Computed values

At the r2SCAN+rVV10 level, GeS3 (P21/m) shows a unit cell volume of 173.9 Å³ and a number of atoms in the cell of 8.

According to PET-MAD-S 1.6 (machine-learned potential), CsICl2 (R-3m) has a conventional cell volume (hexagonal axes, Z = 3) of 433.5 Å³.